Simulation summary

intermetallic Co2NiPd in P21/m
functional: HSE06
remark: another spin order may be lower
net moment: 5.36 μB per formula unit

Pt2Xe3F14 in P1
functional: r2SCAN+D4
net moment: 0.00 μB per formula unit

LiFe2IO6 in R3
functional: r2SCAN
net moment: 0.00 μB per formula unit

AgGePH3Br3 in Pc
functional: HSE06
net moment: 0.00 μB per formula unit

SiO2 in C2/m
functional: r2SCAN+rVV10
net moment: 0.00 μB per formula unit

Li2BeSe2 in Ibam
functional: r2SCAN+rVV10
net moment: 0.00 μB per formula unit

lithium actinium iron oxide (LiAc3Fe2O9) in P-3m1
functional: r2SCAN+U
net moment: 8.00 μB per formula unit

intermetallic Y3Mn2In3 in P-62m
functional: WC
remark: another spin order may be lower
net moment: 5.93 μB per formula unit

Ba3AgCdS3F3 in Pmmn
functional: r2SCAN
net moment: 0.00 μB per formula unit

Ga20Sn5O39Te in Cm
functional: r2SCANh
net moment: 0.00 μB per formula unit

Bi12SiO20 in I23
functional: r2SCANh
net moment: 0.00 μB per formula unit

NbZn2Ga in I4/mmm
functional: r2SCAN
net moment: 0.00 μB per formula unit

Cr3Si in Fm-3m
functional: LDA
remark: another spin order may be lower
net moment: 0.68 μB per formula unit

intermetallic SrCaPt in F-43m
functional: r2SCAN+rVV10
net moment: 0.00 μB per formula unit

gold aluminum chloride (Au3AlCl6) in C2/m
functional: r2SCAN+rVV10
net moment: 0.00 μB per formula unit

cesium gallium tin oxide (Cs2Ga2Sn3O10) in C2/m
functional: r2SCAN
net moment: 0.00 μB per formula unit

Sc2AsO2 in I4/mmm
functional: r2SCAN
net moment: 0.00 μB per formula unit

ruthenium oxide (RuO3) in R-3c
functional: r2SCAN+rVV10
remark: the magnetic order is undecided
net moment: 0.00 μB per formula unit

intermetallic Re4Fe2PtNi3 in P4mm
functional: r2SCAN+SOC
remark: another spin order may be lower
net moment: 4.85 μB per formula unit

intermetallic IrNi3Cu2 in P-3m1
functional: MVS
remark: another spin order may be lower
net moment: 3.40 μB per formula unit

Cs2GeI2Br4 in I4/mmm
functional: r2SCAN
net moment: 0.00 μB per formula unit

intermetallic Fe3CoPd4Ni4 in Pmm2
functional: PBEsol
remark: another spin order may be lower
net moment: 14.35 μB per formula unit

BaCaRuAlO6 in F-43m
functional: r2SCAN+SOC
remark: not the ground state
net moment: 2.99 μB per formula unit

intermetallic PdNi2In in P4/mmm
functional: rMS-RPBEl
remark: another spin order may be lower
net moment: 0.87 μB per formula unit

lanthanum manganese aluminum oxide (La2MnAlO6) in P4/mmm
functional: PBE
remark: other calculations of this phase find no net moment
net moment: 3.34 μB per formula unit

ScPt5Ga2 in Pbam
functional: r2SCAN
net moment: 0.00 μB per formula unit

mercury tantalum selenide (Hg2Ta3Se6) in Pc
functional: r2SCAN+rVV10
remark: the magnetic order is undecided
net moment: 1.95 μB per formula unit

intermetallic Ir3Zn in Pm-3m
functional: PBE
net moment: 0.00 μB per formula unit

CuSi2P3 in Imm2
functional: r2SCAN
net moment: 0.00 μB per formula unit

sodium uranium telluride (Na3UTe4) in P2/c
functional: r2SCAN
net moment: 0.00 μB per formula unit

cobalt aluminum oxide (CoAl2O4) in P4122
functional: r2SCAN+U+rVV10
net moment: 0.00 μB per formula unit

Sr4Zr3Ti3O16 in C2
functional: r2SCAN
net moment: 0.00 μB per formula unit